{"compound": "Sc2Po3", "space_group": "R-3m, rhombohedral", "method": "r²SCAN+rVV10", "net spin moment [Bohr magnetons per atom]": 0.00}